First-principles data

Ca5N2Se2 (C2/m)
functional: DFT-r2SCAN
energy above hull: 102 meV/atom
cohesive energy: 4.27 eV/atom
density: 3.27 g/cm³

AcCrO4F (C2/m)
functional: DFT-r2SCAN
energy above hull: 16 meV/atom
cohesive energy: 5.64 eV/atom
density: 4.63 g/cm³
formation energy with spin-orbit coupling: -2.887 eV/atom